## bixbyite lanthanum oxide, v_O
DD-RSH-CAM results
zero phonon line (hole capture at charge +1): 3.93 eV
relaxation energy (hole capture at charge +1): 0.81 eV
mean phonon energy (hole capture at charge +1): 49 meV
lower bound on the Huang Rhys factor (hole capture at charge +1): 16.6
classical barrier to nonradiative capture (hole capture at charge +1): 2.99 eV
emission peak if radiative (hole capture at charge +1): 3.12 eV

## Cs4Pa3Si4O17 [C2/m]
r2SCAN meta-GGA results
states at the Fermi level: 0.40 per eV per atom

## 2H-tungsten diselenide, Ta_W–v_W
HSE06 hybrid DFT results
remark: Ta_W–v_W(-3) may not be converged; another spin is within 0.1 eV
net spin moment (charge -3): 0 μB

## NiMnO2F2 [P2/c]
r²SCAN+U results
elastic constant (C44): 71.8 GPa
elastic constant (C55): 86.4 GPa
elastic constant (C66): 95.9 GPa
elastic constant (C15): 3.5 GPa
elastic constant (C25): 8.7 GPa
elastic constant (C35): 8.2 GPa

## LaMgAgSn2 [I-4m2], 119Sn Mössbauer spectrum
r2SCAN meta-GGA results
isomer shift against CaSnO3 or SnO2 (Sn): 1.85 mm/s
quadrupole splitting (Sn): -1.28 mm/s
field gradient Vzz (Sn): 14.6 ×10²¹ V/m²
field gradient's asymmetry (Sn): 0.57

## Rb4GeO4 [P2_1/c]
r2SCAN meta-GGA results
computed least direct gap: 3.35 eV

## BaAuNiAs2 [I-4m2]
r²SCAN+rVV10 results
density of states within about 0.2 eV of the Fermi level: 0.616 states/eV per atom

## AgIn5S8 [F-43m], holes
r²SCAN + SOC results
remark: The undoped crystal's own electrons and holes change the coefficient by 10 μV/K or more up to 10¹⁹ per cm³ at 600 K and up to 10²⁰ at 900 K, and the second set's often at heavier doping and lower temperature too. Those values, of which some even have their sign reversed, hang on the gap, and on giving electrons and holes the same relaxation time. r2SCAN usually makes a gap too narrow. HSE06 gives these bands a gap of 0.95 eV
highest power factor over relaxation time (300 K): 36 ×10¹⁰ W/(m K² s)
highest power factor over relaxation time (600 K): 46 ×10¹⁰ W/(m K² s)
highest power factor over relaxation time (900 K): 48 ×10¹⁰ W/(m K² s)